crystal; symmetry; functional; remark; computed minimum direct band gap [eV]
PrSmTe₃; Pnma, no. 62; hybrid DFT (HSE06); 4f levels left out; 0.49